Simulation summary

Crystal  Space group  Theory  Remark  Result
Tl3Tb2HoSe6  C2/m  HSE06 hybrid DFT  4f levels left out  computed min. direct gap 2.22 eV; computed E_g (with SOC) 1.64 eV; computed smallest direct gap including spin–orbit coupling (SOC) 1.98 eV
monoclinic CH4N8O4  Pc, No. 7  HSE06 hybrid DFT  -  computed min. direct gap 4.13 eV; computed E_g (with SOC) 4.11 eV
monoclinic Rb3KBi2O5  Cm, No. 8  HSE06 hybrid DFT  -  computed min. direct gap 4.16 eV; computed E_g (with SOC) 3.92 eV; computed smallest direct gap including spin–orbit coupling (SOC) 4.05 eV
tetragonal CaCoCmO4  I4mm, No. 107  HSE06 hybrid DFT  -  computed min. direct gap 2.72 eV; computed E_g (with SOC) 2.34 eV
tetragonal Zn2SnSiAs4  I-42m, No. 121  HSE06 hybrid DFT  -  computed min. direct gap 0.83 eV; computed E_g (with SOC) 0.67 eV
NaEuP3O9  P-1  HSE06 hybrid DFT  -  computed min. direct gap 2.99 eV
orthorhombic TmNiO3  Pnma, No. 62  HSE06 hybrid DFT  4f levels left out  computed min. direct gap 0.15 eV
PbCo(SO4)2  C2/m  HSE06 hybrid DFT  -  computed min. direct gap 4.81 eV; computed E_g (with SOC) 4.76 eV